DFT results

Calculations on InTe2O5F (space group C2221, no. 20) with r²SCAN yield a number of 5p electrons per tellurium atom in filled states of 1.9, a Te 5p-band center vs. VBM (occupied states) of -4.08 eV, a number of 2p electrons per oxygen atom in filled states of 5.0, an O 2p-band center vs. VBM (occupied states) of -2.50 eV, a number of 2p electrons per fluorine atom in filled states of 5.6 and a F 2p-band center vs. VBM (occupied states) of -3.46 eV.
Calculations on AuSc (space group P21/m, no. 11) with r²SCAN yield a number of 3d electrons per scandium atom in filled states of 1.9, a centroid of the occupied Sc 3d PDOS (EF = 0) of -2.12 eV, a number of 5d electrons per gold atom in filled states of 9.6 and a centroid of the occupied Au 5d PDOS (EF = 0) of -5.23 eV.